Calculated properties

With r²SCAN, we obtain for Ca2MnPd4Ge3 [P-4m2] a d ln M/d ln V of 0.31 and a K of 95.5 GPa.
Calculations on Zr5Mn4Ir [P4/mmm] with r²SCAN yield a d ln M/d ln V of 0.84 and a K of 97.1 GPa.
With r2SCAN+U, we obtain for WCr$_2$F$_8$ [P$\bar{1}$] a d ln M/d ln V of 0.05 and a K of 55.9 GPa.
With r2SCAN+U, we obtain for Cs2CoSiO4 [Cmc21] a d ln M/d ln V of 0.01 and a K of 37.8 GPa.